Calculated properties

ZnGa₂GeN₄ (No. 121), substitutional lithium impurity at the zinc site, in equilibrium with the competing phases the host would decompose into; r²SCAN with HSE06 band edges (remark: further charges may be stable); charge-state 0 formation energy (E_F at the VB maximum) 2.27 eV; charge-state -1 formation energy (E_F at the VB maximum) 2.75 eV
ordered In₀.₁₂₅Ga₀.₈₇₅As (No. 216), arsenic interstitial, at the defect's most favorable μ limit; r²SCAN with HSE06 band edges; charge-state +1 formation energy (E_F at the VB maximum) 2.55 eV; charge-state 0 formation energy (E_F at the VB maximum) 3.31 eV; charge-state -1 formation energy (E_F at the VB maximum) 4.18 eV
zinc-blende AlP (F-43m), P on Al's site, in the growth that favours it most; r²SCAN with HSE06 band edges; charge-state +2 formation energy (E_F at the VB maximum) -0.86 eV; charge-state +1 formation energy (E_F at the VB maximum) 0.32 eV; charge-state 0 formation energy (E_F at the VB maximum) 1.97 eV; charge-state -1 formation energy (E_F at the VB maximum) 4.26 eV; charge-state -2 formation energy (E_F at the VB maximum) 7.05 eV